DFT results

| Formula | Symmetry | Case | experimental value | Theory | Remark | Result |
|---|---|---|---|---|---|---|
| Rb₂KTlBr₄ | #10 | - | - | HSE06 | - | lowest zone-center optical phonon frequency (negative if imaginary) 30.52 cm⁻¹ |
| kesterite Ag₂ZnSnTe₄ | - | ε_biax = +2.25% in the (001) plane, all other strains zero | - | SOGGA | - | lowest zone-center optical phonon frequency (negative if imaginary) 32.96 cm⁻¹ |
| BaMg₂Cu₂ | #139 | +0.75% strain applied along the [001] axis | - | PET-OMat-S (machine-learned potential) | - | lowest zone-center optical phonon frequency (negative if imaginary) 90.76 cm⁻¹ |
| Hf₂SnN MAX phase | #194 | - | - | MACE-MPA-0 (machine-learned potential) | - | lowest zone-center optical phonon frequency (negative if imaginary) 48.24 cm⁻¹ |
| SiSe₂ | #72 | at 4 GPa | - | SevenNet-l3i5+D3(BJ) (machine-learned potential) | doubtful: it relaxed to a cell whose proportions differ from the given one's by over 8% | lowest zone-center optical phonon frequency (negative if imaginary) 71.47 cm⁻¹ |
| HfZrZn | P63/mmc | - | - | PET-OMat-S (machine-learned potential) | - | lowest zone-center optical phonon frequency (negative if imaginary) 74.33 cm⁻¹ |
| AlScN₂ | #12 | +3% biaxial strain parallel to (100) | - | PBEsol | - | lowest zone-center optical phonon frequency (negative if imaginary) 147.1 cm⁻¹ |
| CuAlS₂ | #194 | - | CuAlS2 (chalcopyrite, I-42d): refractive index = 2.4 | r2SCAN+D3(BJ)-ATM | - | lowest zone-center optical phonon frequency (negative if imaginary) 22.99 cm⁻¹; mean clamped-ion dielectric constant 6.315; long-wavelength refractive index n_∞ averaged over polarisation directions 2.513 |